Computed values

AlZr3O (space group Cmcm, #63) / HSE06 / cell volume V (20 atoms): 341.3 Å³